Calculated properties

La4FeOS6 (Cm, No. 8) / r²SCAN / net magnetization: 0.00 μB/atom
Ga2SnO3 (C2/m), no spin / r2SCAN+rVV10 / mass density: 6.34 g/cm3 / cohesion energy: 4.76 eV per atom / electronic density of states at the Fermi level N(EF): 0.082 per eV per atom